{"formula": "MnPd5Ge", "sg": "P4/mmm", "xc": "r2SCAN", "log moment slope with log volume": 0.24, "hydrostatic bulk modulus [GPa]": 157}
{"formula": "La2AgGa", "sg": "Fm-3m", "xc": "r2SCAN", "log moment slope with log volume": -4.79, "hydrostatic bulk modulus [GPa]": 54.0}
{"formula": "AgTi2Se4", "sg": "P2/m", "xc": "r2SCAN", "log moment slope with log volume": 0.90, "hydrostatic bulk modulus [GPa]": 52.4}
{"formula": "Cu2NiInS4", "sg": "I-42m", "xc": "r2SCAN", "log moment slope with log volume": 0.92, "hydrostatic bulk modulus [GPa]": 82.1}
{"formula": "Mn2Ni9Ge", "sg": "P4/mmm", "xc": "r2SCAN", "log moment slope with log volume": 0.61, "hydrostatic bulk modulus [GPa]": 194}
{"formula": "La6Co2N", "sg": "C2/m", "xc": "r2SCAN+rVV10", "log moment slope with log volume": 2.85, "hydrostatic bulk modulus [GPa]": 23.8}
{"formula": "Ni2PdCu", "sg": "P4/mmm", "xc": "r2SCAN", "log moment slope with log volume": 0.94, "hydrostatic bulk modulus [GPa]": 191}
{"formula": "Sc3MgFe8", "sg": "R3m", "xc": "r2SCAN", "log moment slope with log volume": 0.83, "hydrostatic bulk modulus [GPa]": 113}
{"formula": "MnNiAl12", "sg": "Amm2", "xc": "r2SCAN", "log moment slope with log volume": 5.47, "hydrostatic bulk modulus [GPa]": 99.4}
{"formula": "Sc2CoGaC", "sg": "P4/mmm", "xc": "r2SCAN", "log moment slope with log volume": 1.27, "hydrostatic bulk modulus [GPa]": 119}
{"formula": "Zr5FeZn4", "sg": "P4/mmm", "xc": "r2SCAN", "log moment slope with log volume": 2.53}
{"formula": "ScZr5Al3", "sg": "P63/mcm", "xc": "r2SCAN", "log moment slope with log volume": 1.21, "hydrostatic bulk modulus [GPa]": 101}
{"formula": "Co3S8", "sg": "R-3", "xc": "r2SCAN", "log moment slope with log volume": 2.83, "hydrostatic bulk modulus [GPa]": 100}
{"formula": "Ho3Al2", "sg": "P42/mnm", "xc": "r2SCAN", "remark": "4f moments left out", "log moment slope with log volume": 0.21, "hydrostatic bulk modulus [GPa]": 64.4}
{"formula": "CrZr2S4", "sg": "C2/m", "xc": "r2SCAN", "log moment slope with log volume": 0.73, "hydrostatic bulk modulus [GPa]": 67.6}
{"formula": "NbCoAu", "sg": "Cmcm", "xc": "r2SCAN", "log moment slope with log volume": 1.47, "hydrostatic bulk modulus [GPa]": 176}